First-principles data

r²SCAN+rVV10 run on S8Tl3U3Zr (space group R-3m) finished: minimum zirconium–sulfur bond distance d_min = 2.62 angstrom, minimum uranium–sulfur bond distance d_min = 2.77 angstrom, minimum thallium–sulfur bond distance d_min = 3.18 angstrom
r2SCAN run on Ca4IrO6 (space group R-3c) finished: minimum iridium–oxygen bond distance d_min = 2.03 angstrom, minimum calcium–oxygen bond distance d_min = 2.32 angstrom
r2SCAN run on BeH5La (space group Imm2) finished: minimum beryllium–hydrogen bond distance d_min = 1.47 angstrom, minimum lanthanum–hydrogen bond distance d_min = 2.39 angstrom
r²SCAN+rVV10 run on Ag3Se8Sn4 (space group C2/m) finished: minimum tin–selenium bond distance d_min = 2.69 angstrom, minimum silver–selenium bond distance d_min = 2.78 angstrom
r2SCAN run on HfP4Sr2U (space group P2/m) finished: minimum hafnium–phosphorus bond distance d_min = 2.68 angstrom, minimum uranium–phosphorus bond distance d_min = 2.78 angstrom, minimum strontium–phosphorus bond distance d_min = 3.02 angstrom
r2SCAN run on AlSiZr4 (space group I422) finished: minimum aluminum–silicon bond distance d_min = 2.69 angstrom, minimum zirconium–aluminum bond distance d_min = 2.87 angstrom
r²SCAN+rVV10 run on C28H34CdN6O10 (space group P-1) finished: minimum nitrogen–cadmium bond distance d_min = 2.30 angstrom
r2SCAN run on ErIO6Sr (space group P-31c) finished: minimum iodine–oxygen bond distance d_min = 1.88 angstrom, minimum erbium–oxygen bond distance d_min = 2.24 angstrom, minimum strontium–oxygen bond distance d_min = 2.55 angstrom